Simulation summary

Formula & Case & Method & Interlayer binding energy of the bilayer [J/m2] \\
\hline
silicon phosphide & 2D sheet, bilayer, one layer rotated by 180°, P at the hollow site & LDA & 0.170 \\
GeSb2Se4 & sheet, two layers, parallel, Se over Se & rev-vdW-DF2 & 0.213 \\